PBEsol predicts that δ-NbN has a unit-cell volume (8 atoms) of 83.94 Å³ and a volume per atom of 10.49 Å³.
r2SCAN+SOC gives hexagonal FrLuS2 (P63/mmc, hexagonal) a volume of the unit cell of 228.0 Å³ and a number of formula units Z of 2.
r2SCAN+rVV10 predicts that La2Cu2I (P-6m2) has a unit cell volume (5 atoms) of 135.4 Å³.
rev-vdW-DF2 predicts that KDyS2 (R-3m) has a volume of the conventional unit cell (hexagonal axes, Z = 3) of 304.3 Å³ and a volume per atom of 25.36 Å³.
r2SCAN+rVV10 predicts that Sr3SnI2 (Immm) has a conventional cell volume (Z = 2) of 477.1 Å³ and a volume per atom of 39.76 Å³.
HSE06 predicts that chalcopyrite MgSiP2 has a unit-cell volume (16 atoms) of 332.8 Å³.
r2SCAN predicts that cubic VIr3 (Pm-3m, cubic) has a cell volume V of 55.57 Å³, a number of atoms in the cell of 4 and a volume per atom of 13.89 Å³.
revTPSS gives orthorhombic NdScO3 (Pnma, orthorhombic) a cell volume of 259.6 Å³ and a number of atoms in the cell of 20.